DFT results

At the DFT-r2SCAN level, interstitial copper at an abrupt SiO₂/Si(001) interface (0.84×10¹⁴ cm⁻²) (remark: a nearly equal site gives another shift; includes band bending; an idealized interface; this method failed its lab check) shows a potential step from the dopant (rise of SiO2's bands against Si's) of -0.21 eV.